First-principles data

A 2D sheet of ZrPt2S2Se4 (space group Cm) (number of layers: 1) was studied in optB88-vdW (remark: doubtful), where its conduction band minimum below the vacuum level equals 4.8 eV.

Np2O5 (space group C2/c) was studied in r2SCAN, where its shear modulus of elasticity equals 48.4 GPa, its elastic modulus equals 126 GPa, its transverse contraction ratio equals 0.31, its ρ_calc equals 8.13 g/cm³, its bulk modulus equals 109 GPa and its universal anisotropy index (5G_V/GR + KV/KR − 6) equals 4.6. As measured, Np2O5 (monoclinic, P21/c) has a density of 8.18 g/cm³.

Mn2GeO4 (space group Pbam) was studied in r²SCAN+U, where its Bader volume averaged over Mn sites equals 9.8 Å3, its Bader volume averaged over Ge sites equals 6.3 Å3 and its Bader volume averaged over O sites equals 11.6 Å3.

Within r2SCAN, calcite-type ScBO3 (space group R-3c) (at T = 300 K) is found to have a κL along a in a single 100 nm grain of 13 W/mK, a κL ∥ b (within one 100 nm grain) of 13 W/mK and an intragranular κ_lat along the c axis (grain size 100 nm) of 11 W/mK.